Calculated properties

| formula | symmetry | experiment | method | ΔE_f [eV/atom] |
|---|---|---|---|---|
| Cs3AlF6 | I4/mmm | - | PBEsol | -3.12 |
| rhombohedral Cd2GeTe2Se | R3m, No. 160 | - | r2SCAN+rVV10 | -0.39 |
| trigonal calcium lanthanum sulfide (Ca2LaS3) | P-3m1, No. 164 | - | r2SCAN | -2.41 |
| KCa2Fe4As4F2 | I4/mmm | - | r2SCAN | -1.37 |
| tetragonal ZrSiSe4 | I4_1/acd, No. 142 | - | r2SCAN+rVV10 | -0.84 |
| orthorhombic potassium sodium iodide (KNa3I4) | Cmmm, No. 65 | - | PBEsol | -1.45 |
| hexagonal Sc2O2S (scandium oxysulfide) | P6_3/mmc, No. 194 | formation enthalpy = -1828 kJ/mol, or -3.789 eV/atom (hexagonal, 298 K) | r2SCAN+rVV10 | -3.39 |
| triclinic Au2Te3Se | P-1, No. 2 | - | r2SCAN+rVV10 | -0.04 |
| trigonal InSiS3 | P-31m, No. 162 | - | BEEF-vdW | -0.64 |
| monoclinic Sc2BiSbSe6 | Cm, No. 8 | - | rVV10 | -0.97 |
| orthorhombic PuRu2SiC | Cmcm, No. 63 | - | r2SCAN | -0.55 |
| rhombohedral NaInSeS | R3m, No. 160 | - | r2SCAN | -1.05 |
| rhombohedral protactinium iron hydride (PaFeH6) | R-3m, No. 166 | - | r2SCAN | -0.29 |
| orthorhombic CuAlTeS | I2_12_12_1, No. 24 | - | r2SCAN | -0.63 |
| Zn2Ga3AlO8 | R-3m | - | MACE-MPA-0+D3(BJ) (machine-learned potential) | -2.20 |
| YAuRu2O6 | Cm | - | r2SCAN | -1.57 |
| tetragonal cobalt aluminum silicide (Co3Al2Si) | P4/mmm, No. 123 | - | r2SCAN | -0.52 |
| ZnTiO3 | P21/c | ZnTiO3 (R-3): formation enthalpy = -309.1 kcal/mol (298 K) | r2SCANh | -2.63 |
| Mn2ScO4 | Imma | - | r2SCAN | -2.65 |
| monoclinic Na4Ca2GeAs4 | Cc, No. 9 | - | r2SCAN+rVV10 | -0.81 |
| orthorhombic intermetallic Ta6MnFe5 | Immm, No. 71 | - | r2SCAN | -0.05 |
| hexagonal hafnium zirconium phosphide (HfZrP2) | P-6m2, No. 187 | - | r2SCAN | -1.50 |
| BaLaFeRuO6 | P-42c | - | r2SCAN | -2.41 |
| tetragonal intermetallic SrHg2Al2 | I4/mmm, No. 139 | - | r2SCAN+rVV10 | -0.37 |
| triclinic gadolinium chromium oxide (Gd4Cr4O11) | P1, No. 1 | - | r2SCAN+U | -3.03 |
| monoclinic intermetallic Hf2CoIrBi2 | Pm, No. 6 | - | r2SCAN | -0.50 |
| tetragonal intermetallic Fe2NiAl3 | P4/mmm, No. 123 | - | TM | -0.44 |
| orthorhombic Gd2YCuAl3Si2 | Amm2, No. 38 | - | r2SCAN | -0.65 |
| orthorhombic radium strontium aluminum oxide (RaSrAl4O8) | Imm2, No. 44 | - | r2SCAN | -3.32 |
| hexagonal intermetallic BaCu4Ga6 | P-6m2, No. 187 | - | r2SCAN | -0.21 |
| monoclinic barium gold antimonide (BaAu2Sb2) | P2_1/m, No. 11 | - | PBEsol | -0.64 |
| Ti4CrNi3 | P4/mmm | - | PET-OMat-S (machine-learned potential) | -0.29 |